Calculated properties

PBEsol gives KInAs [P-1] (remark: doubtful: it relaxed to a cell whose proportions differ from the given one's by over 8%) a unit cell volume of 182.4 Å³, a number of formula units Z of 2 and a volume per atom of 30.41 Å³. PBEsol gives V₂Ir₃In [P4/mmm, No. 123] a unit cell volume (6 atoms) of 86.90 Å³. PBEsol predicts that Ti₅Cu₇ [P3̄m1, No. 164] has a unit cell volume (Z = 1) of 162.9 Å³ and a volume per atom of 13.57 Å³. PBE gives TaMnZnAl9 [P-6m2] a unit cell volume (Z = 1) of 197.2 Å³. PBEsol predicts that delafossite CuScO2 [R-3m] has a unit cell volume (hexagonal axes, 12 atoms) of 150.1 Å³ and a volume per atom of 12.51 Å³. r2SCAN gives Hf₂FePd₉ [P3̄m1, No. 164] (remark: not the ground state) a unit cell volume of 184.3 Å³ and a number of atoms in the cell of 12. r2SCAN gives Cs₅MnO₄ [P1̄, No. 2] a unit cell volume of 558.6 Å³ and a number of atoms in the cell of 20. r2SCAN+rVV10 gives Cs₂NaBiBr₆ [I4/m, No. 87] a unit cell volume (20 atoms) of 724.6 Å³. r2SCAN gives ordered NaBr₀.₇₅Cl₀.₂₅ [Pm3̄m, No. 221] (remark: doubtful: the differences between the cells may be largely numerical noise or rounding) a unit cell volume (8 atoms) of 197.3 Å³. PET-OMat-S (machine-learned potential) predicts that Pd₂RhAl [P4/mmm, No. 123] has a unit cell volume (Z = 1) of 58.16 Å³. PBEsol gives Cu₆GaSi [Pmm2, No. 25] a unit cell volume (Z = 1) of 94.34 Å³. r2SCAN gives Ti₇Ru₄Os₅Sb₄ [R3m, No. 160] a unit cell volume (hexagonal axes) of 974.4 Å³ and a number of formula units Z of 3. r2SCAN+U gives CrB₄O₆N [P6₃mc, No. 186] a unit cell volume of 377.3 Å³, a number of formula units Z of 4 and a volume per atom of 7.860 Å³. PBEsol gives RbCoF3 [Pm-3m] a unit cell volume of 68.25 Å³ and a number of formula units Z of 1. r2SCAN gives ScMo2Al4 [I4/mmm] a unit cell volume (Z = 2) of 231.0 Å³. PET-OMat-S (machine-learned potential) gives Hf₅MnFe₄ [P4/mmm, No. 123] a unit cell volume (Z = 1) of 154.3 Å³. vdW-DF gives K₂HfI₆ [R3̄, No. 148] a unit cell volume (hexagonal axes, Z = 3) of 1222 Å³. r2SCAN predicts that Pt₅In₂ [Cccm, No. 66] has a unit cell volume of 478.0 Å³ and a number of formula units Z of 4. SevenNet-0 (machine-learned potential) gives KPbAs [P42/mmc] a unit cell volume (6 atoms) of 211.7 Å³. rev-vdW-DF2 predicts that Pb₃Si₅ [P3m1, No. 156] has a unit cell volume of 213.0 Å³ and a number of atoms in the cell of 8. PET-MAD-S 1.6+D3(BJ) (machine-learned potential) gives ordered Sc₀.₆Al₀.₄N [I4/mmm, No. 139] a unit cell volume (20 atoms) of 201.9 Å³. r2SCAN+rVV10 predicts that Ti₂PtS₂Se₄ [P3m1, No. 156] has a unit cell volume (Z = 1) of 190.4 Å³. r2SCAN gives Gd₂OsO₇ [P2₁, No. 4] a unit cell volume (Z = 2) of 304.4 Å³. r2SCAN predicts that RbTlGe₂F₆ [C2/c, No. 15] has a unit cell volume of 817.2 Å³ and a number of formula units Z of 4.